| Compound | Space group | Theory | Conduction-band effective mass parallel to the ab plane [mₑ] | Electron effective mass m_e* along the c direction [mₑ] |
|---|---|---|---|---|
| hexagonal BiNa₄K₂Sb | No. 187 | r2SCAN+rVV10 | 0.099 | 0.070 |